At the r²SCAN+U level, FeTi₂O₅ (iron dititanate) in Cmcm shows a MFP above which phonons contribute half of κ_L at 300 K from the Boltzmann transport equation with r²SCAN+U of 53.2 nm, a four-phonon contribution to the total scattering rate of heat-carrying phonons at 300 K (BTE, r2SCAN+U) of 8.0 % and a r2SCAN+U lattice thermal conductivity at 300 K for a grain size of 50 nm, normalized to the bulk value of 54.5 %.

According to r²SCAN+U, Na₃MoO₄ in Pmn2₁ has a MFP above which phonons contribute half of κ_L at 300 K from the Boltzmann transport equation with r²SCAN+U of 13.9 nm, a four-phonon contribution to the total scattering rate of heat-carrying phonons at 300 K (BTE, r2SCAN+U) of 21.0 % and a relative increase in r²SCAN+U κ_ph at T = 300 K with isotope scattering switched off of 0.7 %.